Calculated properties

When the V(110)/MgO(110) interface is calculated with r2SCAN+rVV10 with HSE06 band edges, the electron barrier is 2.28 eV.
We ran AM05 on rhombohedral YMg2SbO6 (#146) (remark: doubtful: it includes the strain energy of another functional's geometry) and found that its energy of formation is -2.45 eV/atom.